First-principles data

| crystal | space group | functional | magnetic moment [μB/formula unit] |
|---|---|---|---|
| GeW2O6 | P21/m | r2SCAN+rVV10 | 0.00 |